According to PBEsol+DMFT, HfZr2VN2 (Amm2) has an electronic heat capacity coefficient of 9.168 mJ/(mol K²).
According to PET-OMAD-S (machine-learned potential), CaLuS2 (P4/mmm) has a frequency of the lowest Γ-point optical mode (negative values denote imaginary frequencies) of 88.90 cm⁻¹, an average linear thermal expansion coefficient at 300 K of 11.27 ppm/K, a CTE perpendicular to c at 300 K of 10.49 ppm/K, an α_c at 300 K of 12.84 ppm/K, a Grüneisen parameter at 300 K of 1.322 and an isobaric heat capacity at 300 K of 93.56 J/(mol K).
According to DFT (r2SCAN), Sc6FeSn2 (P-62m) has an energy above the convex hull of 34 meV/atom, an atomisation energy per atom of 4.37 eV atom⁻¹, a density of states at the Fermi energy of 0.28 per eV per atom, a Sommerfeld constant without mass enhancement of 5.94 mJ/(mol K²), a density ρ of 4.61 g/cm^3 and a ΔH_f (incl. SOC) of -0.446 eV atom⁻¹.
According to DFT (r2SCAN), MgSiO3 (R3c) has a frequency of the lowest Γ-point optical mode (negative values denote imaginary frequencies) of 288.1 cm⁻¹, an average linear thermal expansion coefficient at 300 K of 5.460 ppm/K, a Grüneisen parameter at 300 K of 1.266, an isobaric heat capacity at 300 K of 79.90 J/(mol K) and an entropy at 298.15 K of 52.90 J/(mol K). When MgSiO3 (clinoenstatite) is measured, the linear thermal expansion coefficient is 8.2 10⁻⁶/K (mean coefficient). When MgSiO3 (enstatite, Pbca) is measured, the heat capacity is 81.95 J/(mol K) (298 K) and the standard entropy is 67.74 J/(mol K) (298 K). When MgSiO3 (orthorhombic) is measured, the Grüneisen parameter is 0.926 (298 K, from measured expansion, bulk modulus and heat capacity).